Simulation summary

* Ba₆TiO₈ (Fm-3m): HSE06 volume of the unit cell (Z = 4) 1198 Å³
* ScTe (P6₃/mmc): HSE06 volume of the unit cell (Z = 4) 199.7 Å³
* Mg₆ZnS₇ (R-3m): PET-OMat-S+D3(BJ) (machine-learned potential) unit cell volume (hexagonal axes, 42 atoms) 711.5 Å³
* Li₂CaNpTe₄ (P2/m): r²SCAN+rVV10 unit cell volume (Z = 1) 232.1 Å³